P6/mmm LaZn5(10-10) deposited on Cmc21 Sr2Nb2O7(010) | r2SCAN+rVV10 | minimum interfacial distance 2.09 angstrom | interface dipole barrier -0.38 eV
orthorhombic Ca4NiZn3 [Pmm2] | r²SCAN | free-carrier plasma energy without interband screening 4.09 eV | smallest principal Drude plasma energy ħω_p 2.93 eV | plasmonic quality factor −ε_1/ε_2 at 633 nm 0.91 | opaque-surface solar absorptance α_sol 30 % | light transmittance τ_v of a 10 nm layer 41 % | average interband ε₂ between 800 and 2500 nm 30
monoclinic CaHCl2 [C2/m] | r2SCAN+rVV10 | mean Bader charge on calcium atoms 1.60 e | mean Bader charge on hydrogen atoms -0.01 e | mean Bader charge on chlorine atoms -0.80 e
P63mc ZnO(10-10)/Pmc21 AlInN2(010) [wurtzite (10-10)] stack | r2SCAN+rVV10 with HSE06 band edges | valence band offset (film relative to the substrate) -0.613 eV | conduction band offset (film relative to the substrate) -0.607 eV
trigonal Mg7Ag2In [P3m1] | r²SCAN | real part ε_1 of the complex permittivity for 633 nm light -15 | imaginary part of the dielectric function at 633 nm 32
monoclinic LiGeSbTe3 [P21/m] | HSE | computed smallest valence-to-conduction band separation at the same k-point 0.99 eV | computed E_g (with SOC) 0.60 eV | density 5.83 g/cm^3 | energy relative to competing phases 38 meV atom⁻¹
tetragonal LiLuO2 [I41/amd] | r2SCANh | computed energy gap 5.56 eV
hexagonal LaPt5 [P6/mmm] | r²SCAN | interband contribution to ε_2 at 3 eV 15 | interband contribution to ε_2 at 5 eV 7.4
amorphous Si84Al10P6 oxide | r2SCAN+rVV10 (remark: a learned potential made the glass; the cells have voids; this method failed its lab check; its conductivities tend to be low) | Allen–Feldman κ at 600 K 1.08 W m-1 K-1
LaMg2InGa [I4mm] | r²SCAN | EFG V_zz (La) 7.26 ×10²¹ V/m² | La-site field-gradient asymmetry parameter 0.00 | unsigned quadrupole coupling constant (QCC) of La 36.1 MHz | highest zero-field quadrupole resonance frequency of the La nuclei 7.75 MHz | EFG V_zz (Mg) -0.71 ×10²¹ V/m² | Mg-site field-gradient asymmetry parameter 0.25
rhombohedral CaNi3(CO3)4 [R32] | r2SCAN+U shifted to the HSE06 gap | RI (long-wavelength limit) 1.76 | ion-clamped dielectric constant 3.09 | optical constant n at 589 nm 1.78 | static electronic birefringence 0.199 | birefringence at 589 nm 0.211 | Abbe number 48
monoclinic CoNi7Si2Ge2 [Pm], -2% (010) biaxial strain | PET-OMat-S (machine-learned potential) | average volume per atom 11.2 Å3/atom